Simulation summary

Q: What does DFT-r2SCAN give for PrCo2B2C (I4/mmm)?
A: The modulus of rigidity (G) is 85.0 GPa, the elastic modulus (E) is 219 GPa, the Poisson ratio (ν) is 0.29, the D_calc is 7.03 g/cm3, the B is 170 GPa and the universal anisotropy is 0.48.